Formula & Space group & System & Method & Remark & Result \\
\hline
KIn$_{3}$As$_{2}$Se$_{2}$ & #115 & - & DFT (PBEsol) & doubtful: the gap is so narrow that the bands may be inverted & harmonic average of the effective mass of holes over crystal directions 0.492 m_0 \\
Cs2ThBr6 & Fm-3m & - & BEEF-vdW & doubtful & harmonic average of the effective mass of holes over crystal directions 1.945 m_0 \\
Mg4CdBeS3Te3 & Cm & - & DFT (PBEsol) & - & harmonic average of the effective mass of holes over crystal directions 0.658 m_0; median photon energy hν for optical transitions 5.283 eV; mixing energy relative to Cd$_{5}$BeS$_{3}$Te$_{3}$ and Mg$_{5}$BeS$_{3}$Te$_{3}$ in the Cm structure 12.00 meV per atom \\
Ca$_{4}$P$_{2}$BrI & #166 & - & MGGAC & - & harmonic average of the effective mass of holes over crystal directions 0.858 m_0 \\
Al2SSeTe & Cm & - & r2SCAN meta-GGA & - & harmonic average of the effective mass of holes over crystal directions 0.758 m_0 \\
Sr$_{2}$OsO$_{6}$ & #147 & - & r2SCAN meta-GGA & doubtful & harmonic average of the effective mass of holes over crystal directions 1.917 m_0 \\
LiScAuAl & #216 & - & DFT (PBEsol) & - & harmonic average of the effective mass of holes over crystal directions 0.426 m_0; Voigt–Reuss–Hill shear modulus 62.71 GPa; VRH Young's modulus 155.4 GPa; C$_{11}$ 147.9 GPa; C$_{12}$ 75.28 GPa \\
GaAl$_{2}$P$_{2}$As & #156 & - & DFT (PBEsol) & - & harmonic average of the effective mass of holes over crystal directions 0.239 m_0 \\
CaIn2O4 & Fd-3m & - & WC & doubtful & harmonic average of the effective mass of holes over crystal directions 1.762 m_0 \\
CsBiSSe & #160 & under biaxial strain of -1.6% in the (0001) plane & DFT (PBEsol) & doubtful & harmonic average of the effective mass of holes over crystal directions 0.650 m_0 \\
Be$_{2}$ZnHgS$_{4}$ & #111 & - & PBEsol+U & - & harmonic average of the effective mass of holes over crystal directions 0.433 m_0 \\
Fr2Ag2TiTe4 & C222 & - & r2SCAN meta-GGA & doubtful & harmonic average of the effective mass of holes over crystal directions 0.625 m_0 \\